Simulation summary

r2SCAN+rVV10 predicts that Pd3VSe4 (P-43m) has an absorptive part of the interband relative permittivity at 0.5 eV of 32, an absorptive part of the interband relative permittivity at 0.75 eV of 14, an absorptive part of the interband relative permittivity at 1 eV of 7.1, an absorptive part of the interband relative permittivity at 1.25 eV of 7.3, an absorptive part of the interband relative permittivity at 1.5 eV of 19 and an absorptive part of the interband relative permittivity at 2 eV of 9.2. r2SCAN predicts that Ir6ZnGa5 (Immm) has a 5d-projected electron count per Ir site in the occupied bands of 8.2, an occupied Ir 5d band center relative to the Fermi level of -3.52 eV, a 3d-projected electron count per Zn site in the occupied bands of 10, an occupied Zn 3d band center relative to the Fermi level of -7.76 eV, a 4s-projected electron count per Ga site in the occupied bands of 1.0 and an occupied Ga 4s band center relative to the Fermi level of -8.72 eV.